Simulation summary

- hexagonal close-packed Ta: PBEsol volume of the conventional unit cell (2 atoms) 36.36 Å³, volume per atom 18.18 Å³
- iron tin silicide (Fe64SnSi63) in Pm-3m: PBEsol unit cell volume (Z = 1) 1313 Å³
- neodymium rhodium phosphide (NdRh2P2) in P4/nmm: r2SCAN unit cell volume (Z = 2) 164.5 Å³
- HoAu3 in Pmmn: PBE cell volume V 159.7 Å³, number of atoms in the cell 8
- InScB2Sb4 in I-42m: BEEF-vdW unit-cell volume 406.0 Å³, number of atoms in the cell 16
- platinum indium telluride (PtIn2Te5) in Pmma: r2SCAN+rVV10 cell volume (16 atoms) 522.1 Å³
- mercury tungsten nitride (HgWN2) in P63/mmc: r2SCAN cell volume V (Z = 2) 101.4 Å³
- Ga4AsPSb2 in I-4: LDA unit-cell volume 385.6 Å³, number of formula units Z 2
- Ti-Ir-In compound TiIr2In in I4/mmm: r2SCAN unit cell volume (8 atoms) 125.5 Å³, volume per atom 15.68 Å³
- Bi2MgO6 in P42/mnm: r2SCAN+rVV10 volume of the conventional unit cell (Z = 2) 226.8 Å³, volume per atom 12.60 Å³
- gadolinium beryllium germanide (GdBeGe) in P-6m2: r2SCAN volume of the unit cell 55.44 Å³, number of formula units Z 1
- Ga2AlAs2Sb in P3m1: PBE cell volume V (Z = 1) 154.6 Å³, volume per atom 25.77 Å³
- Al2AsP in P-4m2: HISS unit-cell volume 85.79 Å³, number of atoms in the cell 4
- SrAl2SiO3N2 in P212121: r2SCAN cell volume V 450.0 Å³, number of atoms in the cell 36, volume per atom 12.50 Å³
- bismuth tungsten oxide (Bi2WO6) in Aea2: r2SCAN cell volume V 502.2 Å³, number of atoms in the cell 36
- NaPH in P1: r2SCAN unit cell volume (6 atoms) 116.2 Å³
- Ni6Ga4MgAl in I4/mmm: r2SCAN unit cell volume 291.4 Å³, number of formula units Z 2
- Cd2GeTe4 in I-4: r2SCAN+rVV10 conventional cell volume 459.3 Å³, number of atoms in the cell 14
- BaCdF4 in Cmcm: PBEsol unit-cell volume 432.1 Å³, number of formula units Z 4
- HfTiWSn in P4mm: r2SCAN cell volume V 74.13 Å³, number of formula units Z 1, volume per atom 18.53 Å³
- Ir-Cu-Al compound Ir3CuAl3 in R3m: r2SCAN volume of the unit cell (hexagonal axes) 296.1 Å³, number of atoms in the cell 21, volume per atom 14.10 Å³
- ilmenite-type ZnTiO3: LDA cell volume V (hexagonal axes) 299.0 Å³, number of atoms in the cell 30
- Li3Lu2Cl9 in P1: r2SCAN+rVV10 volume of the conventional unit cell 311.1 Å³, number of formula units Z 1, volume per atom 22.22 Å³
- tin oxide (SnO2) in C2/m: r2SCAN+rVV10+SOC volume of the unit cell 249.6 Å³, number of atoms in the cell 18
- sodium gold iodide (Na3Au2I) in P4/mmm: PBEsol unit cell volume (6 atoms) 145.9 Å³
- gold vanadium sulfide (AuVS2) in R-3m: PBEsol unit-cell volume (hexagonal axes) 194.0 Å³, number of atoms in the cell 12
- PbMg4SeTe4 in R3m: r2SCAN unit cell volume (hexagonal axes) 1030 Å³, number of formula units Z 3
- Nb-V compound NbV5 in P2/m: PET-OMAD-S (machine-learned potential) unit cell volume 82.43 Å³, number of atoms in the cell 6
- Sc3SeS2 in Fddd: r2SCAN cell volume V 1783 Å³, number of formula units Z 16
- barium manganese oxide (BaMnO3) in P63mc: r2SCAN unit-cell volume 136.0 Å³, number of formula units Z 2
- Rb-In compound RbIn2 in Imma: optPBE-vdW cell volume (Z = 4) 431.5 Å³
- sodium cobalt titanium fluoride (Na2CoTiF8) in Cmmm: r2SCAN+U unit cell volume 314.9 Å³, number of atoms in the cell 24, volume per atom 13.12 Å³